We ran r²SCAN+rVV10 on YTaO4(010) [P2/c] on La3TaO7(110) [Cmcm] and found that its work of separation is 1.05 J/m², its shortest distance across is 2.10 Å and its interface dipole is 0.876 eV.
When Bi2 Mo1 O6 in Aea2 is calculated with HSE06, the net magnetic moment is 0.00 μB per atom.
We ran r²SCAN on Sc4RuAl in C2/c and found that its mean Bader charge (Sc) is 1.23 e, its mean Bader charge (Ru) is -2.58 e and its mean Bader charge (Al) is -2.32 e.
When O12 Sb5 Y3 in I-43m is calculated with r²SCAN, the highest polar longitudinal frequency is 702 cm-1.
When germanium monosulfide in Imm2 is calculated with r²SCAN+rVV10, the polar well depth upper bound is 41.9 meV/atom and the non-polar reference's energy above the crystal is 41.9 meV/atom.
We ran N12 on Co1 Y3 in Cmcm and found that its density of states within about 0.2 eV of the Fermi level is 1.399 states/eV per atom.
We ran optPBE-vdW on NaN3 in I4/mcm and found that its lowest optical phonon at the zone centre (negative if imaginary) is 122.5 cm⁻¹.
When the (100) surface of Co1 Cr4 O8 Zn1 in F-43m (terminated by a half layer of Co over Cr2O2, from the bulk band edges) is calculated with r²SCAN+U, the surface ionization energy is 5.14 eV.
We ran HSE06 on PdGe2O6 in Pnnm and found that its formation energy is -1.19 eV per atom.
We ran r²SCAN+rVV10 with HSE06 band edges on a vacant tellurium site in Li1 O2 Rb5 Te1 in P4/mmm (optimal growth conditions for forming the defect) (remark: further charges may be stable) and found that its formation energy with Fermi level in mid gap is -0.24 eV.
We ran r²SCAN+rVV10 on Au1 Br3 I4 K8 in R-3m and found that its formation energy is -1.60 eV per atom.
When manganese orthotellurate in R-3 is calculated with r²SCAN+U, the shear modulus is 51.3 GPa, the Young's modulus is 136 GPa, the Poisson ratio is 0.33, the density is 5.28 g/cm³, the hydrostatic bulk modulus is 129 GPa and the universal anisotropy index is 0.41. Measurements on it find a density of 5.31 g/cm³ (Mg3TeO6 type, X-ray density).
When Mo1 V2 in I4/mmm is calculated with r²SCAN, the net magnetic moment is 0.00 μB per atom.
When the (001) surface of Se7 Sn5 in C2/m (terminated by Se over Sn) is calculated with r²SCAN+rVV10, the work function is 4.87 eV.
We ran r²SCAN + SOC on hole-type charge carriers in B4 Ir4 La1 in P42/n (remark: The undoped crystal's own electrons and holes change the coefficient by 10 μV/K or more up to 10²¹ per cm³ at 300 K, up to 10²¹ at 600 K and up to 10²¹ at 900 K, and the second set's often at heavier doping and lower temperature too. Those values, of which some even have their sign reversed, hang on the overlap, and on giving electrons and holes the same relaxation time. r2SCAN can close a real gap. HSE06 gives these bands no gap) and found that its Seebeck coefficient at 900 K (doping 1e+18 per cm³) is 13 μV/K, its Seebeck coefficient at 900 K (doping 1e+19 per cm³) is 13 μV/K, its Seebeck coefficient at 900 K (doping 1e+20 per cm³) is 13 μV/K and its Seebeck coefficient at 900 K (doping 1e+21 per cm³) is 14 μV/K.
We ran r²SCAN+rVV10 on Rb2OsCl5F in I4mm and found that its mean electron effective mass is 31.00 electron masses.
We ran r²SCAN on Mg2 N3 P1 in Cmc21 and found that its rms displacement along one axis (N, 0 K) is 5.1 pm, its rms displacement along one axis (N, 300 K) is 6.8 pm, its rms displacement along one axis (Mg, 0 K) is 5.0 pm, its rms displacement along one axis (Mg, 300 K) is 7.3 pm, its rms displacement along one axis (P, 0 K) is 3.7 pm and its rms displacement along one axis (P, 300 K) is 5.2 pm.
When Nb1 Ni2 in Fd-3m is calculated with OFR2, the volume is 12.6 Å³ per atom.
When Cd1 K1 P1 S4 in P21/m is calculated with r²SCAN+rVV10, the field gradient Vzz (K) is 0.93 ×10²¹ V/m², the field gradient's asymmetry (K) is 0.12, the quadrupole coupling size (K) is 1.36 MHz, the highest NQR line (K) is 0.683 MHz, the field gradient Vzz (Cd) is -5.88 ×10²¹ V/m² and the field gradient's asymmetry (Cd) is 0.74.
When Mg2ZrPd in F-43m is calculated with r²SCAN, the wavelength (dip in reflectance) is 700 nm and the reflectance (dip in reflectance) is 50 %.
When WC(10-11) [P-6m2] on Cu3Au(100) [Pm-3m] is calculated with r²SCAN+rVV10, the work of separation is 3.64 J/m², the shortest distance across is 2.08 Å and the contact potential is -0.402 eV.
When Cs2SiF6 in Fm-3m is calculated with r²SCAN, the electron density of states mass is 0.53 m_e, the effective density of conduction states at 300 K is 9.6e+18 per cm³, the distance to the next conduction band is 1.25 eV and the distance to the next valence band is 0.00 eV.
When Au2 O4 Zn1 in I41/amd is calculated with r²SCAN, the hole mass (in the ab plane) is 1.9 m_e and the hole mass (along c) is 2.2 m_e.
When Se3 Si1 Zn1 in R-3 is calculated with SevenNet-l3i5 (machine-learned potential), the formation energy is -0.35 eV per atom.
When H2 P1 S1 U2 in P-3m1 is calculated with r²SCAN, the nearest neighbours (U–H) is 2.22 Å, the nearest neighbours (H–S) is 2.88 Å and the nearest neighbours (U–P) is 2.88 Å.
When PtAu2Zn in P4/mmm is calculated with r²SCAN (remark: metallic, and in good metals electrons carry most of the heat), the electronic thermal conductivity by Wiedemann Franz at 300 K (PBEsol) is 74 W/(m K), the bulk over shear modulus is 3.25, the longitudinal sound speed is 3.82 km/s, the transverse sound speed is 1.79 km/s, the mean sound speed is 2.01 km/s, the Debye temperature is 238 K and the minimum lattice thermal conductivity is 0.65 W/(m K).
We ran GGA-PBEsol on KLiCu2Br4 in I222 (-1% uniaxial strain along [010]) and found that its lowest optical phonon at the zone centre (negative if imaginary) is 29.77 cm⁻¹.
We ran r²SCAN+rVV10 on Bi1 S6 Sb3 in P21/m and found that its mean electron effective mass is 0.40 electron masses.
We ran r²SCAN on In2 Pt2 Sc1 in Pmmn and found that its volume is 20.2 Å³ per atom.
When C1 Ge3 Si6 Sn2 in C2 (-0.8% biaxial strain parallel to (001)) is calculated with SevenNet-0 (machine-learned potential), the energy relative to the unstrained cell is 0.868 meV/atom and the mean in-plane stress, positive in tension is -0.832 GPa.
We ran r²SCAN+rVV10 on Ho1 Li1 Se3 Sr1 in C2/m (remark: 4f levels left out) and found that its energy above hull is 14 meV/atom and its density is 5.51 g/cm³.
When C5H18B9N in P-1 is calculated with r²SCAN+rVV10, the energy above hull is 200 meV/atom, the cohesive energy is 4.38 eV/atom and the density is 1.11 g/cm³.